orthorhombic ScNi₂Zn₁₀ (Cmcm, No. 63) by r2SCAN -> 3d-projected local density of states at the Fermi level per eV per scandium atom 1.30, 3d-projected local density of states at the Fermi level per eV per nickel atom 0.53, 3d-projected local density of states at the Fermi level per eV per zinc atom 0.010